First-principles data

Compound  Space group  Theory  Result
HgF  I4/mmm  r2SCAN+D3(BJ)  cell volume V (8 atoms) 144.3 Å³
Ca3IrC3N3  P63/m  r2SCAN  unit cell volume (20 atoms) 321.4 Å³
PtMo3Ta4  Pmmm  r2SCAN+D3(BJ)-ATM  unit cell volume 132.1 Å³; number of atoms in the cell 8
fcc Sb  Fm-3m  PBE  cell volume (4 atoms) 110.0 Å³
Nd3Te4  I-43d  r2SCAN  volume of the conventional unit cell 875.0 Å³; number of atoms in the cell 28
Au4Ti3Hf  Fmm2  r2SCAN  unit cell volume 560.1 Å³; number of formula units Z 4; volume per atom 17.50 Å³
BiAuPd6Ba2  R-3  r2SCAN  unit-cell volume (hexagonal axes) 699.9 Å³; number of formula units Z 3
PtCoZr2  Pmc21  PBEsol  unit cell volume (8 atoms) 138.3 Å³; volume per atom 17.29 Å³